Simulation summary

[r2SCAN + spin-orbit coupling] iridarsenite (IrAs2) (P21/c) (remark: The undoped crystal's own electrons and holes change the coefficient by 10 μV/K or more up to 10¹⁸ per cm³ at 900 K, and the second set's often at heavier doping and lower temperature too. Those values hang on the gap, and on giving electrons and holes the same relaxation time. r2SCAN usually makes a gap too narrow. HSE06 gives these bands a gap of 1.28 eV): thermoelectric power of the undoped crystal along its lowest-resistivity direction at 600 K = 326 uV/K, thermoelectric power of the undoped crystal along its lowest-resistivity direction at 900 K = 203 uV/K, thermoelectric power of the undoped crystal along its second-best conducting axis at 600 K = 380 uV/K, thermoelectric power of the undoped crystal along its second-best conducting axis at 900 K = 278 uV/K, intrinsic Seebeck coefficient along the least conductive principal axis at 600 K = 470 uV/K, intrinsic Seebeck coefficient along the least conductive principal axis at 900 K = 300 uV/K
[r2SCAN + spin-orbit coupling] HoTlSe2 (R-3m): intrinsic a-axis thermopower at 900 K = 209 uV/K, undoped thermopower at 900 K with ∇T along c = 547 uV/K
[r2SCAN + spin-orbit coupling] In3BiS6 (P21/m): thermoelectric power of the undoped crystal along its lowest-resistivity direction at 900 K = -641 uV/K
[r2SCAN + spin-orbit coupling] GaMgAgTe3 (Cm) (remark: The undoped crystal's own electrons and holes change the coefficient by 10 μV/K or more up to 10¹⁸ per cm³ at 600 K and up to 10¹⁹ at 900 K, and the second set's often at heavier doping and lower temperature too. Those values, of which some even have their sign reversed, hang on the gap, and on giving electrons and holes the same relaxation time. r2SCAN usually makes a gap too narrow. HSE06 gives these bands a gap of 0.97 eV): intrinsic Seebeck coefficient along the least conductive principal axis at 300 K = -1032 uV/K, intrinsic Seebeck coefficient along the least conductive principal axis at 600 K = -580 uV/K, intrinsic Seebeck coefficient along the least conductive principal axis at 900 K = -403 uV/K
[r2SCAN + spin-orbit coupling] ScPt2Si (Cmcm) (remark: The undoped crystal's own electrons and holes change the coefficient by 10 μV/K or more up to 10²¹ per cm³ at 300 K, up to 10²¹ at 600 K and up to 10²¹ at 900 K, and the second set's often at heavier doping and lower temperature too. Those values hang on the overlap, and on giving electrons and holes the same relaxation time): thermoelectric power of the undoped crystal at 300 K = 4 uV/K, thermoelectric power of the undoped crystal at 600 K = 6 uV/K, thermoelectric power of the undoped crystal at 900 K = 7 uV/K
[HSE06 + spin-orbit coupling] SnInAuS3 (Cmcm): intrinsic Seebeck coefficient along the b axis at 600 K = 463 uV/K, intrinsic Seebeck coefficient along the b axis at 900 K = 278 uV/K, undoped thermopower at 900 K with ∇T along c = -169 uV/K
[r2SCAN + spin-orbit coupling] ZnCdGe2As4 (I-4) (remark: The undoped crystal's own electrons and holes change the coefficient by 10 μV/K or more up to 10¹⁹ per cm³ at 600 K and up to 10¹⁹ at 900 K, and the second set's often at heavier doping and lower temperature too. Those values, of which some even have their sign reversed, hang on the gap, and on giving electrons and holes the same relaxation time. r2SCAN usually makes a gap too narrow. HSE06 gives these bands a gap of 0.69 eV): thermoelectric power of the undoped crystal at 300 K = -344 uV/K, thermoelectric power of the undoped crystal at 600 K = -169 uV/K, thermoelectric power of the undoped crystal at 900 K = -116 uV/K
[r2SCAN + spin-orbit coupling] WS2 (P-6m2) (remark: The undoped crystal's own electrons and holes change the coefficient by 10 μV/K or more up to 10¹⁸ per cm³ at 900 K, and the second set's often at heavier doping and lower temperature too. Those values hang on the gap, and on giving electrons and holes the same relaxation time. r2SCAN usually makes a gap too narrow. HSE06 gives these bands a gap of 1.59 eV): thermoelectric power of the undoped crystal at 600 K = -172 uV/K, thermoelectric power of the undoped crystal at 900 K = -132 uV/K
[r2SCAN + spin-orbit coupling] PdBr2 (C2/c) (remark: The undoped crystal's own electrons and holes change the coefficient by 10 μV/K or more up to 10¹⁸ per cm³ at 600 K and up to 10¹⁹ at 900 K, and the second set's often at heavier doping and lower temperature too. Those values, of which some even have their sign reversed, hang on the gap, and on giving electrons and holes the same relaxation time. r2SCAN usually makes a gap too narrow. HSE06 gives these bands a gap of 1.84 eV): thermoelectric power of the undoped crystal along its lowest-resistivity direction at 600 K = -589 uV/K, thermoelectric power of the undoped crystal along its lowest-resistivity direction at 900 K = -438 uV/K, thermoelectric power of the undoped crystal along its second-best conducting axis at 600 K = -535 uV/K, thermoelectric power of the undoped crystal along its second-best conducting axis at 900 K = -432 uV/K, intrinsic Seebeck coefficient along the least conductive principal axis at 600 K = 359 uV/K, intrinsic Seebeck coefficient along the least conductive principal axis at 900 K = 190 uV/K
[HSE06] PdNdAs (P63/mmc): intrinsic a-axis thermopower at 300 K = -4 uV/K, intrinsic a-axis thermopower at 600 K = 2 uV/K, intrinsic a-axis thermopower at 900 K = 8 uV/K, undoped thermopower at 300 K with ∇T along c = -60 uV/K, undoped thermopower at 600 K with ∇T along c = -97 uV/K, undoped thermopower at 900 K with ∇T along c = -116 uV/K
[r2SCAN + spin-orbit coupling] naldrettite (Pd2Sb) (remark: The undoped crystal's own electrons and holes change the coefficient by 10 μV/K or more up to 10²¹ per cm³ at 300 K, up to 10²¹ at 600 K and up to 10²¹ at 900 K, and the second set's often at heavier doping and lower temperature too. Those values, of which some even have their sign reversed, hang on the overlap, and on giving electrons and holes the same relaxation time. HSE06 gives these bands no gap): undoped thermopower at 300 K with ∇T along c = -9 uV/K, undoped thermopower at 600 K with ∇T along c = -8 uV/K, undoped thermopower at 900 K with ∇T along c = -2 uV/K
[HSE06 + spin-orbit coupling] tetragonal InAgSe2: thermoelectric power of the undoped crystal at 600 K = -557 uV/K, thermoelectric power of the undoped crystal at 900 K = -378 uV/K